At the r²SCAN level, W₂Ni₃Pt₄ (space group C2/m) shows a net spin moment of 0.0 μB per atom.
According to r²SCAN+U, Fe₂SiO₅ (space group I4₁/amd) has a net spin moment of 0.0 μB per atom.
At the r²SCAN level, TaSbO4 (space group Pnna) shows a net spin moment of 0.0 μB per atom.
According to r²SCAN+U, K₂Cu₅(OH)₄Cl₈·2H₂O (space group Pc) has a net spin moment of 0.0 μB per atom.